compound & space group & case & experimental value & theory & computed band gap [eV] \\
\hline
NiAs-type BaO & - & +2% equibiaxial strain in (10$\bar{1}$0) & unstrained BaO (phase not stated): band gap 3.8 eV (123 to 303 K) & HSE06 & 3.8 \\
Au3Sn2Bi2 & C2/m & (110) surface, 8.1 Å film & - & r2SCAN+SOC & 0.0 \\
trigonal VTi$_{2}$SiC$_{4}$ & P3m1 & - & - & PBEsol+DMFT & 0.0 \\
orthorhombic Ba$_{2}$InTiSe$_{5}$ & Cmc2$_{1}$ & - & - & HSE06 & 2.0 \\
monoclinic ordered Sn$_{0.5}$Si$_{2.5}$N$_{4}$ & Pm & - & - & LDA & 3.6 \\
rhombohedral AcWN$_{3}$ & R3c & - & - & r²SCAN & 1.3 \\
monoclinic ordered Sn$_{0.25}$Ge$_{0.75}$Se & Pm & - & - & r2SCAN+rVV10 & 1.0 \\
PdCu4In & Cmmm & - & - & HSEsol & 0.0 \\
orthorhombic ordered W$_{0.2}$Mo$_{0.8}$Ge$_{2}$ & Fmmm & - & - & r²SCAN & 0.0 \\
tetragonal InAl$_{2}$PAs$_{2}$ & I$\bar{4}$m2 & uniaxial [110] strain of -3% & - & M05 & 2.8 \\
CsRbH2Br4 & I422 & on the lattice of CsRbH2Cl4 & - & evGW0@r2SCAN & 7.3 \\
orthorhombic Ba$_{2}$ZnO$_{3}$ & Immm & +2% [100] uniaxial strain, lateral dimensions fixed & - & evGW0@r2SCAN & 2.1 \\
monoclinic Tl$_{2}$PbNi$_{2}$O$_{6}$ & C2/m & - & - & HSE06 & 0.0 \\
triclinic C$_{26}$H$_{32}$N$_{2}$ & P$\bar{1}$ & - & - & HSE06 & 2.5 \\
cubic Mg$_{2}$SnSe$_{4}$ & Fd$\bar{3}$m & - & - & SCAN0 & 1.3 \\
orthorhombic CsKLiI$_{3}$ & Cmcm & - & - & HSE06 & 5.0 \\